## TlSbO3 (P6322)
HSE06 hybrid DFT results
calculated smallest valence-to-conduction band separation at the same k-point: 3.26 eV
calculated E_gap with SO coupling: 3.14 eV

## SiSeS (Ima2), electrons in the conduction band
HSE06 + spin-orbit coupling results
S (900 K, doping 1e+18 cm⁻³): -655 uV/K
S (900 K, doping 1e+19 cm⁻³): -457 uV/K
S (900 K, doping 1e+20 cm⁻³): -263 uV/K
S (900 K, doping 1e+21 cm⁻³): -102 uV/K